DFT results

| compound | symmetry | method | density of states at the Fermi level [per eV per atom] |
|---|---|---|---|
| Pd6In2B | P4/mmm, No. 123 | DFT (r2SCAN) | 0.38 |